PrAuSn (space group P6₃/mmc) by DFT (r2SCAN) → states at the Fermi level 0.35 per eV per atom
Ca₃Zn₉Al₂ (space group Immm) by DFT (r2SCAN) → states at the Fermi level 0.38 per eV per atom
Sc₆Ge₂SbTe₃ (space group C2/m) by DFT (r2SCAN) → states at the Fermi level 0.24 per eV per atom
Fe₂CoPdPt₄ (space group P4mm) by DFT (r2SCAN) → states at the Fermi level 0.74 per eV per atom
BaPd₉Ge₂ (space group I4₁/amd) by DFT (r2SCAN) → states at the Fermi level 0.35 per eV per atom
Mn₂Rh (space group Cmcm) by DFT (r2SCAN) → states at the Fermi level 0.45 per eV per atom
Ag3Sc3SnSe8 (space group R-3m) by DFT (r2SCAN) → states at the Fermi level 0.029 per eV per atom
RhPdPt2 (space group P4/mmm) by DFT (r2SCAN) → states at the Fermi level 1.17 per eV per atom
V₅Ga₂Ge (space group I4/mcm) by DFT (r2SCAN) → states at the Fermi level 0.33 per eV per atom
Tb₂Mg₃Ni₂ (space group Cmmm) by DFT (r2SCAN) → states at the Fermi level 0.63 per eV per atom
ordered CaPd₂Sn₀.₅Ge₁.₅ (space group P4̄m2) by DFT (r2SCAN) → states at the Fermi level 0.42 per eV per atom
Sc2MgCBi (space group P4/mmm) by DFT (r2SCAN) → states at the Fermi level 0.37 per eV per atom
CoNi₂ (space group I4₁/amd) by DFT (r2SCAN) → states at the Fermi level 0.78 per eV per atom
AgRhF₅ (space group C2/c) by DFT (r2SCAN) → states at the Fermi level 0.31 per eV per atom
HfNbN₂ (space group Pbcm) by DFT (r2SCAN) → states at the Fermi level 0.29 per eV per atom
ordered CaZr₀.₅Ti₀.₅As₂ (space group P2/m) by DFT (r2SCAN) → states at the Fermi level 0.17 per eV per atom